O$_{8}$Rb$_{3}$ScTa$_{2}$ in P$\bar{3}$m1, no. 164; r2SCAN meta-GGA; ⟨V$_{Bader}$⟩(Rb): 24.9 Å3; ⟨V$_{Bader}$⟩(Sc): 8.6 Å3; ⟨V$_{Bader}$⟩(Ta): 11.7 Å3; ⟨V$_{Bader}$⟩(O): 17.7 Å3
Ba$_{2}$O$_{6}$PaZr in P4/mmm, no. 123; r2SCAN meta-GGA; ⟨V$_{Bader}$⟩(Ba): 24.3 Å3; ⟨V$_{Bader}$⟩(Pa): 16.2 Å3; ⟨V$_{Bader}$⟩(Zr): 10.4 Å3; ⟨V$_{Bader}$⟩(O): 14.9 Å3
Cu$_{2}$Ga$_{3}$Mn$_{4}$ in P$\bar{6}$m2, no. 187; r2SCAN meta-GGA; ⟨V$_{Bader}$⟩(Mn): 12.7 Å3; ⟨V$_{Bader}$⟩(Cu): 13.9 Å3; ⟨V$_{Bader}$⟩(Ga): 15.7 Å3
BaAlSn in P63/mmc; r2SCAN meta-GGA; ⟨V$_{Bader}$⟩(Ba): 30.4 Å3; ⟨V$_{Bader}$⟩(Al): 21.2 Å3; ⟨V$_{Bader}$⟩(Sn): 46.2 Å3
ordered V$_{2}$W$_{2.5}$Mo$_{0.5}$ in P4/mmm, no. 123; r2SCAN meta-GGA; ⟨V$_{Bader}$⟩(V): 10.2 Å3; ⟨V$_{Bader}$⟩(W): 18.3 Å3; ⟨V$_{Bader}$⟩(Mo): 14.7 Å3
ordered CaMg$_{0.25}$Zn$_{0.75}$ in R$\bar{3}$m, no. 166; r2SCAN meta-GGA; ⟨V$_{Bader}$⟩(Ca): 16.2 Å3; ⟨V$_{Bader}$⟩(Mg): 30.4 Å3; ⟨V$_{Bader}$⟩(Zn): 37.5 Å3
Ga$_{4}$Sr$_{3}$Zn$_{2}$ in P$\bar{6}$m2, no. 187; r2SCAN meta-GGA; ⟨V$_{Bader}$⟩(Sr): 21.1 Å3; ⟨V$_{Bader}$⟩(Zn): 26.2 Å3; ⟨V$_{Bader}$⟩(Ga): 28.8 Å3
Co$_{2}$Fe$_{3}$Ni$_{3}$ in Immm, no. 71; r2SCAN meta-GGA; ⟨V$_{Bader}$⟩(Fe): 10.6 Å3; ⟨V$_{Bader}$⟩(Co): 11.1 Å3; ⟨V$_{Bader}$⟩(Ni): 11.5 Å3
KNpPdTe$_{3}$ in P2$_{1}$/m, no. 11; r2SCAN+rVV10; ⟨V$_{Bader}$⟩(K): 21.9 Å3; ⟨V$_{Bader}$⟩(Pd): 21.1 Å3; ⟨V$_{Bader}$⟩(Np): 22.4 Å3; ⟨V$_{Bader}$⟩(Te): 42.7 Å3
AgCo$_{3}$Sc$_{4}$ in P4/mmm, no. 123; r2SCAN meta-GGA; ⟨V$_{Bader}$⟩(Sc): 11.2 Å3; ⟨V$_{Bader}$⟩(Co): 21.0 Å3; ⟨V$_{Bader}$⟩(Ag): 25.7 Å3
Ba$_{2}$F$_{10}$Ni$_{3}$ in C2/m, no. 12; r2SCAN+U; ⟨V$_{Bader}$⟩(Ba): 22.6 Å3; ⟨V$_{Bader}$⟩(Ni): 8.7 Å3; ⟨V$_{Bader}$⟩(F): 12.9 Å3
Fe$_{2}$Ga$_{3}$Y in Cmcm, no. 63; r2SCAN meta-GGA; ⟨V$_{Bader}$⟩(Y): 17.1 Å3; ⟨V$_{Bader}$⟩(Fe): 14.7 Å3; ⟨V$_{Bader}$⟩(Ga): 17.8 Å3